First-principles data

r²SCAN predicts that niobium dioxyfluoride in Cc has a n_b of 1.875, a refractive index for light polarized along the c axis of 2.084 and a refractive index n for polarisation along θ = 54° from z, φ = 0° from x of 2.217.